formula  space group  system  functional  remark  result  lab value
Nb12Ga3Ge  Pmmm  -  r²SCAN  -  real part of the dielectric function at 633 nm 0.91; imaginary permittivity ε″ at 633 nm 28  -
Zr0.95Ce0.05O2  P21/c  chemically disordered alloy  r²SCAN  -  average first-neighbour Zr–O interatomic distance 2.17 Å; average first-neighbour Ce–O interatomic distance 2.27 Å  -
LiY2AgSe4  P2/m  -  HSE06  -  theoretical minimum direct band gap 2.64 eV; theoretical band gap with SOC 2.33 eV  -
Sr3W2O9  R-3c  -  r²SCAN with spin–orbit coupling  -  spin splitting of the valence band 0.00 meV; valence-band spin-splitting constant 0.00 eV Å; SOC-induced conduction-band spin splitting 0.00 meV; spin-splitting parameter α of the conduction band 0.00 eV Å  -
ScZr2Ru3  P4/mmm  -  r²SCAN  -  dip position in the reflection spectrum 480 nm; reflectivity at the dip wavelength 46 %  -
HfTiN  P3m1  -  r²SCAN  -  Hf 5d PDOS at EF (states/eV/Hf atom) 0.86; Ti 3d PDOS at EF (states/eV/Ti atom) 1.27; N 2p PDOS at EF (states/eV/N atom) 0.13  -
Y3SnB  Pm-3m  -  r²SCAN  -  Y 4d PDOS at EF (states/eV/Y atom) 0.31; Sn 5s PDOS at EF (states/eV/Sn atom) 0.002; Sn 5p PDOS at EF (states/eV/Sn atom) 0.048; B 2p PDOS at EF (states/eV/B atom) 0.26  -
SrSeO4  P21/c  -  r²SCAN  without LO-TO splitting  ω_max(Γ) 907 cm^-1  -
beta-tin(II) tetraborate  -  -  r²SCAN  -  upper bound on the polarization switching barrier 232 meV atom⁻¹; potential-well depth of the polar phase (upper limit) 71.9 meV atom⁻¹; total-energy difference E(nonpolar reference) − E(polar) 71.9 meV atom⁻¹  -
Fr2VCl5  P4/mmm  -  r²SCAN+U+rVV10  -  hull distance 20 meV atom⁻¹; mass per unit volume 4.14 g/cc; DFT+SOC formation energy -1.922 eV/atom  -
Cs4KNaSb2  P-6m2  -  r²SCAN with spin–orbit coupling  -  r2SCAN-calculated gap including spin-orbit effects 0.58 eV  -
amorphous Te45Se35Si15Ge5  -  -  r²SCAN+rVV10  a learned potential made the glass; the alloy has partly unmixed  dens. 4.55 g/cc  -
Cmcm TiSi2(021) on R-3m Ca2AsI(0001)  -  -  r²SCAN+rVV10 with HSE06 band edges  this method failed a lab check: a barrier's change between two metals on one substrate  n-SBH 1.32 eV; p-SBH 0.779 eV  -
Rh6Sn4B  P63/mmc  -  r²SCAN  metallic, and in good metals electrons carry most of the heat  Pugh's ratio B/G 2.12; vl 5.21 km/s; shear-wave speed cs 2.80 km/s; Debye sound velocity vD 3.13 km/s; Debye temperature TD 362 K; minimum lattice contribution to the thermal conductivity 0.91 W/(m·K)  -
CrGe2F6  C2/c  -  HSE06  -  theoretical band gap Eg 4.2 eV  -
VMo2AlN4  P3m1  -  HSE06  -  average DOS within approximately ±0.2 eV of the Fermi level 0.181 states/eV per atom  -
TiWAs2  Imm2  -  r²SCAN  -  elastic shear modulus 97.2 GPa; Young's modulus (Y) 245 GPa; ν 0.26; mass per unit volume 9.67 g/cc; bulk modulus under hydrostatic loading 169 GPa; universal anisotropy factor AU 0.53  -
LuNi4Au  F-43m  -  r²SCAN  -  wavenumber of the lowest-lying optical phonon at the Brillouin zone centre (negative if imaginary) 109.5 cm^-1  -
anatase (titanium(IV) oxide)  -  pair made of Nb at the Ti position and a Ti vacancy defect (Nb_Ti–Vac_Ti)  r²SCAN  the host may rearrange around Nb_Ti–v_Ti(+1); the host may rearrange around v_Ti(0)  binding energy Eb (Nb_Ti (q = +1) + Vac_Ti (q = 0) → (Nb_Ti–Vac_Ti) (q = +1), isolated defects minus complex) 0.36 eV  -
Ga2Al6N6AsP  Cm  +3% uniaxial strain along [100]  PBEsol  -  cell volume per atom 13 A^3/atom  -
Ta2PtAl3  P3m1  -  SevenNet-0 (machine-learned potential)  doubtful: it relaxed to a cell whose proportions differ from the given one's by over 8%  wavenumber of the lowest-lying optical phonon at the Brillouin zone centre (negative if imaginary) 31.28 cm^-1  -
CsRbTl2Cl8  I-4  -  r²SCAN+rVV10  -  occupation n_5p per Cs atom 6.0; Cs 5p-band center vs. VBM (occupied states) -5.40 eV; occupation n_4p per Rb atom 6.0; Rb 4p-band center vs. VBM (occupied states) -8.09 eV; occupation n_6s per Tl atom 1.0; Tl 6s-band center vs. VBM (occupied states) -5.58 eV  -
Ag4Au9Ga2  P31m  -  r²SCAN  -  magnetic moment per atom 0.0 μ_B/atom  -
LiBSe2  I-42d  temperature: 300  r²SCAN+rVV10  -  c-axis lattice thermal conductivity at room temperature from the Boltzmann transport equation with r2SCAN 11.24 W/(m·K)  -
HfPtGe  Pnma  (001) surface, 7.6 Å film  PBEsol  -  specific surface energy 2.2 J/m^2  -
Fe5O(PO4)3  P21/m  -  r²SCAN+U  -  conduction-band density-of-states effective mass 22 m_e; effective conduction band density of states (300 K) 2.6e+21 cm⁻³; energy of the next same-spin conduction band above the lowest conduction band 0.01 eV; hole DOS effective mass 19 m_e; valence-band effective DOS at room temperature 2.1e+21 cm⁻³; energy offset ΔE to the next same-spin valence band 0.01 eV  -
TiRh2Al3  P4/mmm  +1.5% biaxial strain in the (001) plane  HISS  -  wavenumber of the lowest-lying optical phonon at the Brillouin zone centre (negative if imaginary) 117.6 cm^-1  -
SrCaTi2O6  R3  -  r²SCAN+D3(BJ)-ATM  -  static dielectric constant κ 17  Sr0.5Ca0.5TiO3 (alloy): static permittivity = 236 (ceramic, at 1.2 GHz)
TbSF  P4/nmm  -  r²SCAN  -  frequency of the strongest IR mode 202 cm^-1; integrated intensity of the strongest infrared absorption band 592 km/mol; infrared intensity sum 1243 km/mol; highest infrared-active longitudinal optical mode frequency 425 cm^-1  -
MnGe2F6  C2/c  -  r²SCAN+U  -  occupation n_2p per F atom 5.6; F 2p-band center vs. VBM (occupied states) -4.34 eV  -
MgCuP  F-43m  -  r²SCAN  -  distance between the nearest copper and phosphorus atoms 2.51 Å; distance between the nearest magnesium and phosphorus atoms 2.51 Å  -
Ag0.125Cu0.875InSe2  I-42d  chemically disordered alloy  r²SCAN+rVV10  -  average first-neighbour Ag–Se interatomic distance 2.60 Å; average first-neighbour Cu–Se interatomic distance 2.41 Å  -